Computed values

According to r2SCAN+rVV10, La6CTe5 in C2/m has a single-crystal elastic constant C44 of 45.7 GPa, a single-crystal elastic constant C55 of 47.1 GPa, a single-crystal elastic constant C66 of 31.8 GPa, a single-crystal elastic constant C15 of -18.5 GPa, a single-crystal elastic constant C25 of 19.8 GPa and a single-crystal elastic constant C35 of 1.9 GPa.
According to r2SCAN+rVV10, Na2PrErSe4 (sodium praseodymium erbium selenide) in P2/m has a m_e* along b of 0.42 m_0, an effective electron mass at 3° to the a* axis of 0.49 m_0 and an electron effective mass at 3° from the c axis of 0.75 m_0.
According to DFT (r2SCAN), the Fe-Co compound Fe9Co7 in Pm-3m has a vibrational free energy at 50 K of 44 meV atom⁻¹, a vibrational free energy at 100 K of 42 meV atom⁻¹, a vibrational free energy at 200 K of 32 meV atom⁻¹, a vibrational free energy at 298 K of 12 meV atom⁻¹, a vibrational free energy at 600 K of -92 meV atom⁻¹ and a vibrational free energy at 1000 K of -287 meV atom⁻¹.
According to DFT (r2SCAN), the Nb-W compound NbW5 in Cmmm has a formation energy per atom of -0.04 eV per atom.
According to r2SCAN+rVV10, Ni(111)/ML ZrNCl has a rigid work of separation of 0.388 J/m², an interfacial separation d_int of 2.922 Å, a contact work function of 5.072 eV and a vacuum-level shift ΔE_vac upon sheet adsorption of -0.339 eV.
At the hybrid DFT (HSE06) level, La on Hf's site next to La on Hf's site in HfZrO4 in Pc (an ordered alloy) (remark: the host may rearrange around La_Hf–La_Hf(+2); La_Hf–La_Hf can rearrange into a lower defect) shows a total magnetisation (charge state +2) of 2 μB.
According to DFT (r2SCAN), Ba2MgGa3Al4 in P-4m2 has an unscreened Drude plasma energy of 3.27 eV, an unscreened plasma energy (minimum over polarisation directions) of 1.49 eV, a lowest-energy plasmon of 11.84 eV, a solar absorptance of an opaque sample of 41 %, a T_vis of a 10 nm film of 16 % and a hyperbolic spectral bandwidth Δ(ħω) of 0.00 eV.
According to DFT (r2SCAN), Sr3Ta4O12 (strontium tantalum oxide) in Im-3 has a phonon cutoff energy of 110 meV.
At the DFT (r2SCAN) level, the Hf-Zr-Ir-Bi compound Hf3Zr3IrBi2 in P-62m shows a Hf-5d N(E_F) per eV per Hf atom of 0.65, a Zr-4d N(E_F) per eV per Zr atom of 0.82, an Ir-5d N(E_F) per eV per Ir atom of 0.34, a Bi-6s N(E_F) per eV per Bi atom of 0.006 and a Bi-6p N(E_F) per eV per Bi atom of 0.044.
According to DFT (r2SCAN), Zn2BaGeSi in I4mm has a per-atom electron population of the occupied Ge(4p) states of 3.8, a centroid of the occupied Ge 4p PDOS (E_F = 0) of -2.91 eV, a per-atom electron population of the occupied Si(3p) states of 3.8 and a centroid of the occupied Si 3p PDOS (E_F = 0) of -3.04 eV.
According to r2SCAN+rVV10, Ag3TeI in R3 has a magnitude of C_Q(I) of 6.02 MHz and a highest nuclear quadrupole resonance frequency of iodine of 1.81 MHz.
According to r2SCAN+rVV10, TlAgCa2Br6 (thallium silver calcium bromide) in R3 has a Ca–Br nearest-neighbor distance of 2.85 Å, an Ag–Br nearest-neighbor distance of 2.86 Å and a Tl–Br nearest-neighbor distance of 3.16 Å.
At the SevenNet-0 (machine-learned potential) level, V2NiSi2 (vanadium nickel silicide) in Immm shows a min. optical phonon freq. at Γ (imag. as negative) of 89.52 cm⁻¹.
At the MS0 level, SnHg3Se2Te2 in P4mm shows a DOS near E_F (about ±0.2 eV) of 0.396 states/eV per atom.
At the DFT (r2SCAN) level, the Mg-Rh-Pt compound Mg4Rh3Pt in I4/mmm shows a calculated band gap including spin-orbit coupling of 0.00 eV.
According to r2SCAN+rVV10, CsLiNpTe3 in Cmcm has a largest sphere-integrated spin magnetic moment of 3.31 μB.
At the DFT (r2SCAN) level, SrPt3P (strontium platinum phosphide) in P4mm shows a principal EFG component V_zz at the Sr site of 1.17 ×10²¹ V/m², a Sr-site field-gradient asymmetry parameter of 0.00, a magnitude of C_Q(Sr) of 8.65 MHz, a highest nuclear quadrupole resonance frequency of strontium of 1.44 MHz, a principal EFG component V_zz at the P site of -1.08 ×10²¹ V/m² and a P-site field-gradient asymmetry parameter of 0.00.
At the DFT (r2SCAN) level, EuSnF7 (europium tin fluoride) in P21 shows a principal EFG component V_zz at the Sn site of -2.04 ×10²¹ V/m² and a Sn-site field-gradient asymmetry parameter of 0.86.
At the DFT (r2SCAN) level, Y6C2PSe3(100) surface in C2/m (outermost layer YCSe, subsurface Y) shows an electron work function of 2.97 eV.
At the hybrid DFT (HSE06) level, CuH10As4O16 in P-1 shows a calculated smallest direct gap of 4.65 eV.
According to hybrid DFT (HSE06), K3PaTa2O9 (potassium protactinium tantalum oxide) in P-3m1 has a calculated smallest direct gap of 4.54 eV, a calculated band gap including spin-orbit coupling of 4.21 eV and a calculated direct band gap with SOC of 4.28 eV.
At the HISS level, Heusler InAg2Gd (under +2.25% shear between [110] and [001]) shows a net spin moment of 1.79 Bohr magnetons per atom.
According to DFT-LDA, the (100) facet of SnHgS2 (tin mercury sulfide) in P-1 (3.7 Å thick film) has a calculated bandgap energy of 0.00 eV.
According to DFT (r2SCAN), Lu2GeI2 in R-3m has a density ρ of 7.01 g/cm³, a formation energy with respect to competing phases of -57 meV atom⁻¹ and an E_coh of 4.33 eV per atom.